Within r²SCAN shifted to the HSE06 gap, Ba1 O7 V2 Zn1 (P2_1/c) is found to have an absorption threshold for vertical transitions at α = 1 μm⁻¹ of 4.85 eV, a calculated absorption onset energy minus bandgap of 0.10 eV, an absorption threshold for vertical transitions at α = 10 μm⁻¹ of 4.98 eV, a direct absorption coefficient at 589 nm of 0.00 per μm and a η_max of an ideal 0.5 μm thick solar cell (direct transitions only) of 0.0 %.